Computed values

r2SCAN+rVV10 predicts that TlSbP2S6 (P2_1) has a nearest neighbours (P–S) of 1.96 Å, a nearest neighbours (Sb–S) of 2.56 Å and a nearest neighbours (Tl–S) of 3.21 Å.
r2SCAN predicts that Ba2TiNbS6 (R-3m) has a nearest neighbours (Ti–S) of 2.39 Å, a nearest neighbours (Nb–S) of 2.44 Å and a nearest neighbours (Ba–S) of 3.39 Å.
r2SCAN gives MgTi3Pd12 (P4/mmm) a nearest neighbours (Ti–Pd) of 2.66 Å, a nearest neighbours (Pd–Pd) of 2.74 Å and a nearest neighbours (Mg–Pd) of 2.76 Å.
r2SCAN predicts that Na2Zn3SnAs4 (Cm) has a nearest neighbours (Zn–As) of 2.38 Å, a nearest neighbours (Sn–As) of 2.62 Å and a nearest neighbours (Na–As) of 2.96 Å.
r2SCAN gives Aurivillius-phase Bi2W2O9 (Pbcn) a nearest neighbours (W–O) of 1.77 Å and a nearest neighbours (Bi–O) of 2.18 Å.
r2SCAN predicts that Ca2AlGe2 (P4/mbm) has a nearest neighbours (Ge–Ge) of 2.53 Å, a nearest neighbours (Al–Ge) of 2.75 Å and a nearest neighbours (Ca–Ge) of 3.01 Å.
r2SCAN gives Hf6InAl (P4/mmm) a nearest neighbours (Hf–Al) of 3.05 Å, a nearest neighbours (Hf–Hf) of 3.05 Å and a nearest neighbours (Hf–In) of 3.09 Å.
r2SCAN gives RbPO3 (Pnma) a nearest neighbours (P–O) of 1.49 Å and a nearest neighbours (Rb–O) of 2.87 Å.
r2SCAN predicts that Y5GaSi2 (I4/mcm) has a nearest neighbours (Si–Si) of 2.71 Å, a nearest neighbours (Y–Si) of 2.94 Å and a nearest neighbours (Y–Ga) of 3.19 Å.
r2SCAN gives Hf2TiNi2Rh2As4 (Pm) a nearest neighbours (Ni–As) of 2.33 Å, a nearest neighbours (Rh–As) of 2.44 Å, a nearest neighbours (Ti–As) of 2.51 Å and a nearest neighbours (Hf–As) of 2.75 Å.
r2SCAN gives LaMn2B2 (I4/mmm) a nearest neighbours (Mn–B) of 2.08 Å and a nearest neighbours (La–B) of 3.11 Å.
r2SCAN predicts that Ba2PtAu2 (C2/m) has a nearest neighbours (Pt–Au) of 2.75 Å and a nearest neighbours (Ba–Pt) of 3.23 Å.
r2SCAN predicts that Hf2Fe (I4/mcm) has a nearest neighbours (Hf–Fe) of 2.68 Å.